Computed values

| Compound | Space group | Functional | Result |
|---|---|---|---|
| NbMo | Cmmm | SCAN | conventional cell volume 66.24 Å³; number of formula units Z 2 |
| Ag2CuTa4 | Cmmm, No. 65 | HSE | conventional cell volume 235.6 Å³; number of atoms in the cell 14; volume per atom 16.83 Å³ |
| GeC3 | P-4m2, No. 115 | r²SCAN | conventional cell volume (Z = 1) 34.43 Å³; volume per atom 8.607 Å³ |
| In4Te5 | P-3m1, No. 164 | r2SCAN+rVV10 | conventional cell volume (9 atoms) 275.9 Å³ |
| Ni2GeSi | P21, No. 4 | GGA-PBE | conventional cell volume 99.57 Å³; number of formula units Z 2 |
| VW2B4 | Immm, No. 71 | HSE | conventional cell volume (14 atoms) 128.6 Å³ |
| Ag3Zn | Pm-3m, No. 221 | GGA-PBEsol | conventional cell volume 63.95 Å³; number of formula units Z 1 |
| SnO2 | Pbca, No. 61 | vdW-DF3-opt1 | conventional cell volume (24 atoms) 307.6 Å³ |
| PbO | P-43m, No. 215 | r2SCAN+rVV10 | conventional cell volume (Z = 4) 149.1 Å³ |
| MgY2O4 | P21/m, No. 11 | r²SCAN | conventional cell volume 361.8 Å³; number of atoms in the cell 28 |
| NiPdMo2Si2 | F-43m, No. 216 | GGA-PBEsol | conventional cell volume 1462 Å³; number of formula units Z 16; volume per atom 15.23 Å³ |
| Tl2PbMo2O8 | R-3m | r2SCAN+rVV10 | conventional cell volume (hexagonal axes, Z = 3) 665.0 Å³ |
| Zn4Au3Rb3 | P-3m1, No. 164 | r²SCAN | conventional cell volume (Z = 1) 300.8 Å³; volume per atom 30.08 Å³ |
| AgK6O2Cl | P4/mmm, No. 123 | HSE | conventional cell volume (Z = 1) 290.0 Å³; volume per atom 29.00 Å³ |
| Co2ZrMg | Fm-3m, No. 225 | LAK | conventional cell volume 239.8 Å³; number of atoms in the cell 16 |
| Hg4SSe2Te | C2/m | HSE | conventional cell volume 388.5 Å³; number of formula units Z 2; volume per atom 24.28 Å³ |
| Ga5N3P2 | R3m, No. 160 | r²SCAN | conventional cell volume (hexagonal axes) 439.2 Å³; number of formula units Z 3 |
| HgLiNaF6 | P312, No. 149 | PET-MAD-S 1.6 (machine-learned potential) | conventional cell volume (9 atoms) 120.1 Å³ |
| LiCs2P | P63/mmc, No. 194 | r2SCAN+rVV10 | conventional cell volume (Z = 2) 288.9 Å³; volume per atom 36.11 Å³ |
| AlU | Pmma, No. 51 | r²SCAN | conventional cell volume 73.68 Å³; number of atoms in the cell 4; volume per atom 18.42 Å³ |
| Al3ScN4 | Pm-3m, No. 221 | LDA | conventional cell volume 71.92 Å³; number of formula units Z 1 |
| B19 RhMo | - | PET-MAD-S 1.6 (machine-learned potential) | conventional cell volume (Z = 2) 57.95 Å³ |
| BiAgSr | P-6m2, No. 187 | PET-OMat-S (machine-learned potential) | conventional cell volume (3 atoms) 95.71 Å³ |
| GaInTe2I2 | P1, No. 1 | r2SCAN+D3(BJ) | conventional cell volume 225.7 Å³; number of formula units Z 1; volume per atom 37.61 Å³ |
| Ti8W | I4/mmm, No. 139 | GGA-PBEsol | conventional cell volume 295.5 Å³; number of atoms in the cell 18 |
| Pb2MoWO8 | I-4 | PET-MAD-S 1.6 (machine-learned potential) | conventional cell volume 358.6 Å³; number of formula units Z 2 |
| η-AuSn4 | Ccce | GGA-PBEsol | conventional cell volume 498.0 Å³; number of atoms in the cell 20; volume per atom 24.90 Å³ |
| NbC | P-6m2, No. 187 | PET-OMAD-S (machine-learned potential) | conventional cell volume 22.65 Å³; number of atoms in the cell 2 |
| Pd7Sn | Fm-3m | LDA | conventional cell volume 470.3 Å³; number of formula units Z 4; volume per atom 14.70 Å³ |
| Si5C | P3m1, No. 156 | r²SCAN | conventional cell volume 100.6 Å³; number of atoms in the cell 6; volume per atom 16.77 Å³ |
| InNaRb2I2Cl2 | P2/m, No. 10 | HSEsol | conventional cell volume (Z = 1) 300.3 Å³; volume per atom 37.54 Å³ |
| Ta3Hf2Si4 | P21/c, No. 14 | PET-OMat-S (machine-learned potential) | conventional cell volume 296.9 Å³; number of formula units Z 2; volume per atom 16.50 Å³ |